Task: estimate the DFT-r2SCAN result for Ca2YH7 (P3m1).
Answer: formation energy -0.66 eV per atom

Q: What does DFT-r2SCAN give for NaN (I-4m2, no. 119)?
A: The formation energy is 0.01 eV per atom.

Q: What does DFT-r2SCAN give for CsCuCl3 (Pbcn, no. 60)?
A: The formation energy is -1.41 eV per atom.

Q: What does DFT-r2SCAN give for KAu(BrO3)4 (P1, no. 1)?
A: The formation energy is -0.04 eV per atom.

Task: estimate the DFT-r2SCAN result for Y2Co2H7 (C2/m, no. 12).
Answer: formation energy -0.55 eV per atom

Q: What does rev-vdW-DF2 give for a sheet of MoSeTe (P-3m1, no. 164) (1 layer)?
A: The formation energy is -0.36 eV per atom.

Task: estimate the DFT-r2SCAN result for Sb2O3(TeO3) (P21).
Answer: formation energy -1.31 eV per atom

Q: What does r2SCAN+rVV10 give for L12 LaSn3 (Pm-3m, no. 221)?
A: The formation energy is -0.61 eV per atom.
Experimentally, it has a formation enthalpy of -60.25 kcal/mol (AuCu3 type, 298 K, DTA).

Task: estimate the DFT-r2SCAN result for ErNiSi2 (Cmcm, no. 63).
Answer: formation energy -0.86 eV per atom

Task: estimate the DFT-r2SCAN result for BaCu2PdO4 (P4/mmm, no. 123).
Answer: formation energy -1.19 eV per atom

Q: What does DFT-r2SCAN give for SiP2 (P-421m)?
A: The formation energy is -0.13 eV per atom.

Q: What does DFT-r2SCAN give for Na3Os4O12 (R-3m)?
A: The formation energy is -1.32 eV per atom.

Q: What does DFT-r2SCAN give for K2RuNbO6 (Imma, no. 74)?
A: The formation energy is -2.04 eV per atom.

Task: estimate the PET-OMat-S+D3(BJ) (machine-learned potential) result for InAl2SbAs2 (I-4m2).
Answer: formation energy -0.19 eV per atom

Task: estimate the r2SCAN+rVV10 result for Cs4ZnP2 (R-3m, no. 166).
Answer: formation energy -0.53 eV per atom

Task: estimate the DFT-r2SCAN result for LiPt2Sn (Fm-3m, no. 225).
Answer: formation energy -0.61 eV per atom

Task: estimate the DFT-r2SCAN result for Pt2Ge (Fm-3m, no. 225).
Answer: formation energy -0.39 eV per atom

Q: What does DFT-r2SCAN give for shandite-type Co3InSnS2?
A: The formation energy is -0.33 eV per atom.

Task: estimate the r2SCAN+rVV10 result for YP12I3 (P-1, no. 2).
Answer: formation energy -0.38 eV per atom

Q: What does DFT-r2SCAN give for Bi2Fe2Mo2O13 (P312)?
A: The formation energy is -1.65 eV per atom.

Q: What does DFT-r2SCAN give for Lu3MgPd4 (Im-3m, no. 229)?
A: The formation energy is -0.86 eV per atom.

Q: What does DFT-r2SCAN give for zinc blende HgTe?
A: The formation energy is -0.20 eV per atom.
Experimentally, it has a formation enthalpy of -32.2 kJ/mol (cubic, 298 K).

Q: What does DFT-HSE06 give for Ba2PbTiO6 (Fm-3m, no. 225)?
A: The formation energy is -2.45 eV per atom.

Task: estimate the DFT-r2SCAN result for LaMn2CAs (Cmcm).
Answer: formation energy -0.59 eV per atom